Calculated properties

[DFT-PBEsol] Ca12Si3O16(OH)4 (P4/n, no. 85): volume of the conventional unit cell (78 atoms) = 938.3 Å³
[PET-OMAD-S (machine-learned potential)] K10N3Cl (P-6m2, no. 187): conventional cell volume (14 atoms) = 493.5 Å³, volume per atom = 35.25 Å³
[DFT-PBEsol] indium metal (Pm-3n, no. 223): unit cell volume = 205.5 Å³, number of atoms in the cell = 8
[DFT (LDA)] Y6InGaN8 (C2/m): unit cell volume = 421.3 Å³, number of formula units Z = 2
[DFT-r2SCAN] MgCdPbHgSe4 (I-4, no. 82): cell volume V = 493.5 Å³, number of atoms in the cell = 16, volume per atom = 30.85 Å³
[DFT-r2SCAN] ZnHfN (I4/mmm): unit cell volume (Z = 4) = 176.8 Å³, volume per atom = 14.73 Å³
[DFT-r2SCAN] YScFe2CoIr (Cm, no. 8): cell volume V = 191.2 Å³, number of atoms in the cell = 12, volume per atom = 15.93 Å³
[DFT-r2SCAN] Rb3KI4 (Cmmm, no. 65): unit cell volume = 786.6 Å³, number of atoms in the cell = 16